Calculated properties

When hole-type charge carriers in C2F6O6S2Zn (R-3) is calculated with HSE06 with spin–orbit coupling, the maximum PF/τ at room temperature is 20 ×10¹⁰ W/(m K² s), the maximum PF/τ at 600 K is 28 ×10¹⁰ W/(m K² s) and the maximum PF/τ at 900 K is 33 ×10¹⁰ W/(m K² s).
We ran HSE06 with spin–orbit coupling on electrons in Ba3SnP3 (P21/c) and found that its maximum PF/τ at room temperature is 6.7 ×10¹⁰ W/(m K² s), its maximum PF/τ at 600 K is 14 ×10¹⁰ W/(m K² s) and its maximum PF/τ at 900 K is 18 ×10¹⁰ W/(m K² s).
We ran HSE06 with spin–orbit coupling on holes in Hf2ZrSe6 (C2/m) and found that its maximum PF/τ at room temperature with a Seebeck coefficient of at least 100 μV/K in magnitude is 5.2 ×10¹⁰ W/(m K² s).
When hole-type charge carriers in zirconium titanium selenide ZrTiSe4 (P2/m) is calculated with r2SCAN with spin–orbit coupling (remark: The undoped crystal's own electrons and holes change the coefficient by 10 μV/K or more up to 10¹⁹ per cm³ at 300 K, up to 10²⁰ at 600 K and up to 10²⁰ at 900 K, and the second set's often at heavier doping and lower temperature too. Those values hang on the overlap, and on giving electrons and holes the same relaxation time. r2SCAN can close a real gap. HSE06 gives these bands a gap of 0.23 eV), the maximum PF/τ at room temperature is 6.7 ×10¹⁰ W/(m K² s), the maximum PF/τ at 600 K is 18 ×10¹⁰ W/(m K² s) and the maximum PF/τ at 900 K is 33 ×10¹⁰ W/(m K² s).
When hole-type charge carriers in rubidium yttrium telluride RbYTe2 (P63/mmc) is calculated with r2SCAN with spin–orbit coupling, the maximum PF/τ at room temperature is 5.7 ×10¹⁰ W/(m K² s), the maximum PF/τ at 600 K is 11 ×10¹⁰ W/(m K² s) and the maximum PF/τ at 900 K is 17 ×10¹⁰ W/(m K² s).
We ran r2SCAN with spin–orbit coupling on hole-type charge carriers in silver niobium sulfide Ag3NbS4 (P-43m) and found that its maximum PF/τ at room temperature is 16 ×10¹⁰ W/(m K² s), its maximum PF/τ at 600 K is 40 ×10¹⁰ W/(m K² s) and its maximum PF/τ at 900 K is 58 ×10¹⁰ W/(m K² s).
We ran r2SCAN with spin–orbit coupling on electrons as charge carriers in strontium bismuth sulfide Sr4Bi2S (Cmce) (remark: The undoped crystal's own electrons and holes change the coefficient by 10 μV/K or more up to 10¹⁸ per cm³ at 900 K, and the second set's often at heavier doping and lower temperature too. Those values hang on the gap, and on giving electrons and holes the same relaxation time. r2SCAN usually makes a gap too narrow. HSE06 gives these bands a gap of 0.62 eV) and found that its maximum PF/τ at 600 K is 8.6 ×10¹⁰ W/(m K² s) and its maximum PF/τ at 900 K is 18 ×10¹⁰ W/(m K² s).
We ran r2SCAN with spin–orbit coupling on hole-type charge carriers in Ag3PSe4 (I-42m) (remark: The undoped crystal's own electrons and holes change the coefficient by 10 μV/K or more up to 10¹⁸ per cm³ at 600 K and up to 10¹⁹ at 900 K, and the second set's often at heavier doping and lower temperature too. Those values, of which some even have their sign reversed, hang on the gap, and on giving electrons and holes the same relaxation time. r2SCAN usually makes a gap too narrow. HSE06 gives these bands a gap of 1.29 eV) and found that its maximum PF/τ at room temperature is 33 ×10¹⁰ W/(m K² s), its maximum PF/τ at 600 K is 65 ×10¹⁰ W/(m K² s) and its maximum PF/τ at 900 K is 76 ×10¹⁰ W/(m K² s).
We ran r2SCAN with spin–orbit coupling on hole-type charge carriers in Ba3O11Te4 (P-1) (remark: The holes are so heavy that they may hop rather than move in bands, which the calculation assumes) and found that its maximum PF/τ at room temperature is 3.3 ×10¹⁰ W/(m K² s), its maximum PF/τ at 600 K is 3.4 ×10¹⁰ W/(m K² s) and its maximum PF/τ at 900 K is 3.1 ×10¹⁰ W/(m K² s).
We ran HSE06 on electrons as charge carriers in dysprosium vanadium oxide DyVO4 (I41/amd) and found that its maximum PF/τ at room temperature is 4.3 ×10¹⁰ W/(m K² s), its maximum PF/τ at 600 K is 12 ×10¹⁰ W/(m K² s) and its maximum PF/τ at 900 K is 20 ×10¹⁰ W/(m K² s).
When electrons in CsPdCl3 (Ibam) is calculated with HSE06 with spin–orbit coupling, the maximum PF/τ at room temperature is 10 ×10¹⁰ W/(m K² s).
We ran HSE06 with spin–orbit coupling on electrons in Ba8As5F (I-4) and found that its maximum PF/τ at room temperature is 3.1 ×10¹⁰ W/(m K² s), its maximum PF/τ at 600 K is 8.3 ×10¹⁰ W/(m K² s) and its maximum PF/τ at 900 K is 15 ×10¹⁰ W/(m K² s).
When electrons as charge carriers in INaO6Pb2 (P21/c) is calculated with r2SCAN with spin–orbit coupling, the maximum PF/τ at room temperature with a Seebeck coefficient of at least 100 μV/K in magnitude is 4.1 ×10¹⁰ W/(m K² s).
We ran HSE06 with spin–orbit coupling on electrons as charge carriers in In2SSe (P3m1) and found that its maximum PF/τ at room temperature is 6.3 ×10¹⁰ W/(m K² s), its maximum PF/τ at 600 K is 21 ×10¹⁰ W/(m K² s) and its maximum PF/τ at 900 K is 40 ×10¹⁰ W/(m K² s).
We ran HSE06 with spin–orbit coupling on holes in Ga4SbAs3 (P-43m) and found that its maximum PF/τ at room temperature is 5.3 ×10¹⁰ W/(m K² s), its maximum PF/τ at 600 K is 20 ×10¹⁰ W/(m K² s) and its maximum PF/τ at 900 K is 43 ×10¹⁰ W/(m K² s).
When electrons as charge carriers in clinopyroxene GeMgO3 is calculated with HSE06 with spin–orbit coupling, the maximum PF/τ at room temperature is 2.5 ×10¹⁰ W/(m K² s), the maximum PF/τ at 600 K is 7.0 ×10¹⁰ W/(m K² s) and the maximum PF/τ at 900 K is 13 ×10¹⁰ W/(m K² s).
When electrons in Bi2Ti2O7 (C2/m) is calculated with HSE06 with spin–orbit coupling, the maximum PF/τ at room temperature with a Seebeck coefficient of at least 100 μV/K in magnitude is 3.8 ×10¹⁰ W/(m K² s).
We ran r2SCAN with spin–orbit coupling on electrons as charge carriers in β-OPPrZn and found that its maximum PF/τ at room temperature is 23 ×10¹⁰ W/(m K² s), its maximum PF/τ at 600 K is 51 ×10¹⁰ W/(m K² s) and its maximum PF/τ at 900 K is 71 ×10¹⁰ W/(m K² s).
We ran r2SCAN with spin–orbit coupling on electrons as charge carriers in lanthanum phosphide LaP2 (Cc) (remark: The undoped crystal's own electrons and holes change the coefficient by 10 μV/K or more up to 10¹⁸ per cm³ at 900 K, and the second set's often at heavier doping and lower temperature too. Those values hang on the gap, and on giving electrons and holes the same relaxation time. r2SCAN usually makes a gap too narrow. HSE06 gives these bands a gap of 1.02 eV) and found that its maximum PF/τ at room temperature is 3.5 ×10¹⁰ W/(m K² s), its maximum PF/τ at 600 K is 10 ×10¹⁰ W/(m K² s) and its maximum PF/τ at 900 K is 17 ×10¹⁰ W/(m K² s).
When electrons as charge carriers in lithium praseodymium germanide LiPrGe (P-62m) is calculated with r2SCAN with spin–orbit coupling (remark: The undoped crystal's own electrons and holes change the coefficient by 10 μV/K or more up to 10¹⁹ per cm³ at 300 K, up to 10²⁰ at 600 K and up to 10²⁰ at 900 K, and the second set's often at heavier doping and lower temperature too. Those values hang on the overlap, and on giving electrons and holes the same relaxation time. r2SCAN can close a real gap. In the DFT code and without spin-orbit coupling, HSE06 gives these bands no gap), the maximum PF/τ at room temperature is 6.1 ×10¹⁰ W/(m K² s), the maximum PF/τ at 600 K is 11 ×10¹⁰ W/(m K² s) and the maximum PF/τ at 900 K is 13 ×10¹⁰ W/(m K² s).
When holes in C3H4LiN7O (P-1) is calculated with r2SCAN with spin–orbit coupling, the maximum PF/τ at room temperature is 12 ×10¹⁰ W/(m K² s), the maximum PF/τ at 600 K is 16 ×10¹⁰ W/(m K² s) and the maximum PF/τ at 900 K is 18 ×10¹⁰ W/(m K² s).
When hole-type charge carriers in silver magnesium indium fluoride AgMgInF6 (P42nm) is calculated with HSE06 with spin–orbit coupling, the maximum PF/τ at room temperature is 28 ×10¹⁰ W/(m K² s), the maximum PF/τ at 600 K is 29 ×10¹⁰ W/(m K² s) and the maximum PF/τ at 900 K is 25 ×10¹⁰ W/(m K² s).
When electrons in Fe3Al2Si4 (Cmcm) is calculated with r2SCAN with spin–orbit coupling (remark: The undoped crystal's own electrons and holes change the coefficient by 10 μV/K or more up to 10²¹ per cm³ at 300 K, up to 10²¹ at 600 K and up to 10²¹ at 900 K, and the second set's often at heavier doping and lower temperature too. Those values, of which some even have their sign reversed, hang on the overlap, and on giving electrons and holes the same relaxation time), the maximum PF/τ at room temperature is 0.0029 ×10¹⁰ W/(m K² s).
When hole-type charge carriers in tin tantalum fluoride SnTaF7 (P21/m) is calculated with r2SCAN with spin–orbit coupling, the maximum PF/τ at room temperature is 15 ×10¹⁰ W/(m K² s), the maximum PF/τ at 600 K is 22 ×10¹⁰ W/(m K² s) and the maximum PF/τ at 900 K is 23 ×10¹⁰ W/(m K² s).